| formula | symmetry | method | remark | electrons' part of the Pockels coefficient (r51) [pm/V] | electrons' part of the Pockels coefficient (r13) [pm/V] | electrons' part of the Pockels coefficient (r23) [pm/V] | electrons' part of the Pockels coefficient (r42) [pm/V] | electrons' part of the Pockels coefficient (r33) [pm/V] |
|---|---|---|---|---|---|---|---|---|
| orthorhombic indium(III) sulfide | Imm2 | r²SCAN and r²SCAN+rVV10 | signs depend on the cell's orientation | 3.34 | 3.24 | -2.52 | -2.63 | 1.44 |